Calculated properties

When tetragonal In₂Al₃P₅ (No. 119) is calculated with vdW-DF3-opt2, the conventional cell volume is 452.3 Å³ and the number of formula units Z is 2.
When monoclinic Cu₂B₂S₂TeSe (No. 5) is calculated with HSE06, the unit cell volume is 265.4 Å³ and the number of formula units Z is 2.
We ran AM05 on CaMgSF2 (P4mm) and found that its volume of the conventional unit cell is 81.04 Å³ and its number of formula units Z is 1.
When tetragonal cobalt disilicide (No. 140) is calculated with AM05, the unit cell volume (12 atoms) is 141.1 Å³.
We ran HSE12s on O3-LiMoO₂ and found that its unit cell volume (hexagonal axes, Z = 3) is 103.9 Å³.
We ran PBEsol on hexagonal Sc₆PtS₂ (No. 189) and found that its volume of the unit cell (9 atoms) is 165.3 Å³.
When orthorhombic Na₂Ge₂Se₅ (No. 33) is calculated with r2SCAN+rVV10, the unit cell volume is 947.9 Å³ and the number of formula units Z is 4.
We ran PET-OMat-S (machine-learned potential) on Sc3GaN4 (Cmmm) and found that its volume of the conventional unit cell is 178.7 Å³, its number of atoms in the cell is 16 and its volume per atom is 11.17 Å³.
We ran r2SCAN on triclinic In₅As₂P₂Sb (No. 1) and found that its volume of the unit cell (10 atoms) is 285.4 Å³.
We ran PET-MAD-S 1.6 (machine-learned potential) on orthorhombic Ba₂ZrTiO₆ (No. 25) and found that its volume of the conventional unit cell (10 atoms) is 139.6 Å³.
When monoclinic Ti₃TaNi₂Al₆ (No. 10) is calculated with SevenNet-0 (machine-learned potential), the unit-cell volume (12 atoms) is 180.1 Å³.
When tetragonal MgCdPb₂O₄ (No. 99) is calculated with r2SCAN+rVV10, the volume of the unit cell is 127.5 Å³, the number of formula units Z is 1 and the volume per atom is 15.94 Å³.
When orthorhombic Mg₂HgCdTe₄ (No. 31) is calculated with r2SCAN+rVV10, the volume of the unit cell is 544.6 Å³ and the number of formula units Z is 2.
When SrPt (Cmcm) is calculated with r2SCAN+rVV10, the volume of the unit cell (8 atoms) is 207.4 Å³ and the volume per atom is 25.92 Å³.
We ran PBE+D3(BJ) on orthorhombic Hf₂ZrTiN₄Br₄ (No. 42) and found that its conventional cell volume is 978.8 Å³ and its number of formula units Z is 4.
We ran r2SCAN+D3(BJ) on rhombohedral Zr₄SO₃H₄Br₄ (No. 160) and found that its volume of the conventional unit cell (hexagonal axes) is 784.8 Å³ and its number of formula units Z is 3.
When tetragonal Y₆In₃O₂ (No. 139) is calculated with r2SCAN, the cell volume (Z = 2) is 541.4 Å³.
When orthorhombic MoVSe₄ (No. 65) is calculated with PBE, the cell volume V (12 atoms) is 253.9 Å³ and the volume per atom is 21.16 Å³.
When GePS (Pnma) is calculated with r2SCAN, the unit cell volume (24 atoms) is 550.3 Å³.
When beta-copper(I) iodide (No. 164) is calculated with HSE06+D3, the volume of the conventional unit cell (Z = 2) is 112.3 Å³.
We ran r2SCAN+U on orthorhombic NiTeO₄ (No. 74) and found that its cell volume V is 314.4 Å³ and its number of formula units Z is 4.
When monoclinic Ni₂Hf₂Ta₃O₁₃ (No. 6) is calculated with PBE, the cell volume V is 279.8 Å³ and the number of atoms in the cell is 20.
When monoclinic K₂PuCl₆ (No. 12) is calculated with PBEsol, the unit cell volume (Z = 2) is 540.2 Å³.
When hexagonal Os₃P (No. 194) is calculated with PBE, the unit-cell volume is 111.8 Å³ and the number of formula units Z is 2.